DFT results

At the r2SCAN+SOC level, the LaPtGa2 (100) surface [No. 63] (8.7 Å thick film) shows a work function of 3.58 eV.
At the r²SCAN level, InTaO4 [Pnc2] shows a convex hull distance ΔE_hull of 30 meV atom⁻¹, a cohesive energy (E_coh) of 6.22 eV atom⁻¹, a ρ_calc of 8.23 g/cm^3 and a formation energy E_f calculated with spin–orbit coupling (SOC) of -2.598 eV atom⁻¹.
At the r2SCAN+rVV10 level, CsRb4K3I8 [R-3m] shows a first moment of the normalized cesium partial phonon density of states of 62 cm⁻¹, a first moment of the normalized rubidium partial phonon density of states of 69 cm⁻¹, a first moment of the normalized potassium partial phonon density of states of 95 cm⁻¹ and a first moment of the normalized iodine partial phonon density of states of 54 cm⁻¹.
At the HSE06 level, SrHfSi2O7 [P21/c] shows a computed direct band gap of 6.85 eV, a computed E_g^SOC of 6.85 eV and a computed spin-orbit-corrected direct band-gap energy of 6.85 eV.
According to r2SCAN+rVV10, CsAg2I2Cl [No. 63] has a size of the Cl NMR quadrupolar coupling C_Q of 7.57 MHz and a maximum chlorine nuclear quadrupole resonance (NQR) frequency of 3.89 MHz.
According to r2SCAN+rVV10, NbOF3 [No. 63] (at 300 kelvin) has an a-axis lattice thermal conductivity of 1.3 W/m-K, a κ_L,b of 5.5 W/m-K and a lattice thermal conductivity κ_l in the c direction of 7.0 W/m-K.
At the r2SCAN+U+rVV10 shifted to the HSE06 gap level, FeOBr [No. 59] shows a n (E ∥ a, λ = 589 nm) of 2.60, a n (E ∥ b, λ = 589 nm) of 2.31 and a c-axis refractive index at 589 nm of 2.40.
At the HSE06 + SOC level, negative charge carriers (e⁻) in Y4O4S3 [No. 38] shows a S at carrier concentration 1e+18 cm⁻³ and T = 900 K of -654 μV K⁻¹, a S at carrier concentration 1e+19 cm⁻³ and T = 900 K of -456 μV K⁻¹, a S at carrier concentration 1e+20 cm⁻³ and T = 900 K of -263 μV K⁻¹ and a S at carrier concentration 1e+21 cm⁻³ and T = 900 K of -96 μV K⁻¹.
At the r²SCAN level, LiAgCu2Cl4 [No. 121] shows a ΔE_f of -0.94 eV atom⁻¹.
According to r2SCAN+rVV10, Cs3HTe [No. 221] has an electric field gradient V_zz at Cs of -4.65 ×10²¹ V/m², an asymmetry parameter of the electric field gradient at Cs of 0.00, a size of the Cs NMR quadrupolar coupling C_Q of 0.386 MHz, a maximum cesium nuclear quadrupole resonance (NQR) frequency of 0.083 MHz, an electric field gradient V_zz at H of 0.00 ×10²¹ V/m² and an electric field gradient V_zz at Te of 0.00 ×10²¹ V/m².
At the r2SCAN+U level, Sr3CaMn2W2O12 [No. 1] shows a magnetization M of 0.00 Bohr magnetons per atom.
At the r2SCAN+rVV10 with HSE06 band edges level, tetragonal BaO2(110) covered by tetragonal CuGaS2(101) shows an E_v(CuGaS2) - E_v(BaO2) of 0.115 eV and an E_c(CuGaS2) - E_c(BaO2) of -1.56 eV.
At the r²SCAN level, AuOCl [R-3] shows an effective mass of electrons of 1.20 m0.
According to r2SCAN+rVV10, CaAgSn2Se4 [No. 10] has a ΔE_f of -0.81 eV atom⁻¹.
According to r2SCAN+rVV10, GdAtCl2 [No. 12] has a mean Bader charge on gadolinium atoms of 2.00 e, a mean Bader charge on astatine atoms of -0.57 e and a mean Bader charge on chlorine atoms of -0.72 e.
At the HSE06 level, a Nb substitutional on Zr in Ba4Zr3O10 [No. 139] (site 2a: 0 0 0) (remark: further charges may be stable) shows an E(+/0) - E_VBM of 3.88 eV, an E_CBM - E(+/0) of 0.80 eV, an E(0/-) - E_VBM of 4.41 eV and an E_CBM - E(0/-) of 0.28 eV.